Simulation summary

crystal; space group; functional; unit cell volume (16 atoms) [Å³]
monoclinic Na2ZnSnSeS3; No. 8; PET-OMat-S (machine-learned potential); 424.1